DFT results

Sr6RhSb2 (#189) | PBEsol+DMFT | electronic heat capacity coefficient 13.482 mJ/(mol K²)
FeTi2Ga2 (#127), (001) in-plane biaxial strain of +1.5% | PBEsol+DMFT | electronic heat capacity coefficient 20.520 mJ/(mol K²)
Co3NiGa2 (#164) | PBEsol+DMFT | electronic heat capacity coefficient 48.126 mJ/(mol K²)
PtNi2 (C2/m), (100) surface, 7.7 Å film | PBEsol+DMFT | electronic heat capacity coefficient 40.59 mJ/(mol K²)
LaPtNiSn (R3m) | PBEsol+DMFT | electronic heat capacity coefficient 6.864 mJ/(mol K²)
HfMo2PtS8 (#12) | PBEsol+DMFT | electronic heat capacity coefficient 19.27 mJ/(mol K²)
TaNi2 (#227) | PBEsol+DMFT | electronic heat capacity coefficient 11.913 mJ/(mol K²)
ZrTi2WC4 (#12) | PBEsol+DMFT | electronic heat capacity coefficient 5.920 mJ/(mol K²)
Nb3WO8 (#221), +0.8% strain applied along the [111] axis | PBEsol+DMFT | electronic heat capacity coefficient 112.43 mJ/(mol K²)
NbMo3Se7Te (#156) | PBEsol+DMFT | electronic heat capacity coefficient 8.05 mJ/(mol K²)
Ni6TaSb (Cmmm) | PBEsol+DMFT | electronic heat capacity coefficient 12.336 mJ/(mol K²)
MgNi2Ga (P4/mmm) | PBEsol+DMFT | electronic heat capacity coefficient 5.872 mJ/(mol K²)
FeZn2 (Cmcm), (010) surface, 13.9 Å film | PBEsol+DMFT | electronic heat capacity coefficient 31.98 mJ/(mol K²)
GaTiO (#129) | PBEsol+DMFT | electronic heat capacity coefficient 4.560 mJ/(mol K²)
Co12Ni3Pd (#187) | PBEsol+DMFT | electronic heat capacity coefficient 253.9 mJ/(mol K²)
HfMoSe4 (P-3m1) | PBEsol+DMFT | electronic heat capacity coefficient 3.498 mJ/(mol K²)